DFT results

With N12, we obtain for a (101)-oriented Rh5Zn4Si surface (P4/mmm) (thickness t = 11.6 Å) a WF of 3.84 eV.

With HSE06, we obtain for Tl3WO3F3 (R3) a theoretical direct band gap of 4.76 eV, a theoretical band gap including spin-orbit coupling of 4.01 eV and a theoretical SOC-corrected minimum direct gap of 4.41 eV.